First-principles data

Within TM, Y₂Mn₃CoSi₄ (yttrium manganese cobalt silicide) in P4̄m2 is found to have a net spin moment of 0.66 μB/atom.

Rb₂CaNiF₆ (rubidium calcium nickel fluoride) in Fm3̄m was studied in r²SCAN+U, where its Néel temperature T_N equals 0.92 K, its mean-field ordering temperature equals 1.2 K, its T_CW equals -1.1 K and its spin-wave bandwidth equals 0.33 meV.

Rb₃Mg₂MnCl₉ (rubidium magnesium manganese chloride) in P3̄m1 was studied in r²SCAN+U+rVV10, where its energy offset ΔE to the next same-spin valence band equals 0.06 eV.

Pu₂BrCl₄ in R3̄m was studied in r²SCAN+U, where its interband part of Im ε(ω) at a photon energy of 3 eV equals 1.1 and its interband part of Im ε(ω) at a photon energy of 5 eV equals 1.4.

Within r²SCAN+rVV10, PbSnTe₂ (lead tin telluride) in P4/mmm is found to have a volume per atom of 33.0 Å3/atom.

Within DFT (r2SCAN), intermetallic Mg₈ZnAl₂ in Immm is found to have a CIE L* of 93, a redness (a*) of -1, a CIELAB b* (+ yellow, − blue) of -1 and a chroma (C*_ab) of 1.

Pnma Ni2Si(100) on Fm-3m CsH(100) was studied in r²SCAN+rVV10 (remark: this method failed a lab check: work of separation), where its W_sep equals 1.15 J m-2.

Within hybrid DFT (HSE06), the (100) surface of Tl2Sn2S3 in C2/c (ending in S over TlSn, from the bulk band edges) is found to have a surface ionisation energy of 4.84 eV.